- cubic boron nitride [F-43m, cubic], N 1s, reference: TiN, in space group 225: r²SCAN binding energy from the valence band top 396.95 eV, binding energy shift -0.22 eV, initial state part of the shift -2.31 eV, screening part of the shift 2.09 eV
- KNa2PuBr6 [R3]: r2SCAN+rVV10 shifted to the HSE06 gap onset of direct absorption at 1 per μm 5.36 eV, computed onset above band gap 1.83 eV, onset of direct absorption at 10 per μm 6.14 eV, direct absorption at 589 nm 0.00 per μm, efficiency of an ideal solar cell 0.5 μm thick by direct absorption 0.1 %
- tetragonal Y3In2 [P4/mbm, tetragonal]: r²SCAN energy of formation -0.54 eV/atom
- tetragonal magnesium boron nitride [P4/mmm, tetragonal], biaxial ε∥ = +0.75%, (100) plane: GW (G0W0 from r2SCAN) computed smallest direct gap 1.954 eV
- tetragonal HfMoN [P4/nmm, tetragonal]: r²SCAN net moment 0.00 μB/atom
- orthorhombic TaIrZn [Cmcm, orthorhombic]: r²SCAN volume 15.1 Å³/atom
- monoclinic hafnium oxide [P2_1/c, monoclinic], Ba on the Hf site paired with Sn on the Hf site: HSE (remark: some electrons of Ba_Hf–Sn_Hf(-4) may be the host's own; the host may rearrange around Ba_Hf–Sn_Hf(-4)) binding energy (positive if they attract) (Fermi level at the conduction band's bottom) -0.48 eV
- monoclinic La3Y13O24 [C2, monoclinic]: r²SCAN electron density of states mass 0.64 m_e, effective density of conduction states at 300 K 1.3e+19 per cm³, distance to the next conduction band 0.55 eV, hole mass 4.4 m_e, hole density of states mass 5.8 m_e, effective density of valence states at 300 K 3.5e+20 per cm³
- Zr2Pd2InSb [I-42d], holes: r2SCAN with spin–orbit coupling (remark: The undoped crystal's own electrons and holes change the coefficient by 10 μV/K or more up to 10¹⁹ per cm³ at 600 K and up to 10²⁰ at 900 K, and the second set's often at heavier doping and lower temperature too. Those values, of which some even have their sign reversed, hang on the gap, and on giving electrons and holes the same relaxation time. HSE06 gives these bands a gap of 0.63 eV) Seebeck coefficient at 600 K (doping 1e+18 per cm³) 41 μV/K, Seebeck coefficient at 600 K (doping 1e+19 per cm³) 478 μV/K, Seebeck coefficient at 600 K (doping 1e+20 per cm³) 318 μV/K, Seebeck coefficient at 600 K (doping 1e+21 per cm³) 143 μV/K
- orthorhombic Ba2BiAlTe5 [Pnma, orthorhombic]: r²SCAN computed least direct gap 1.83 eV
- natrolite (Na2Al2Si3O10·2H2O): r²SCAN mean electron mass 0.53 m_e
- Nb4CrOsB4 [P4/m]: MACE-MPA-0 (machine-learned potential) energy of formation -0.64 eV/atom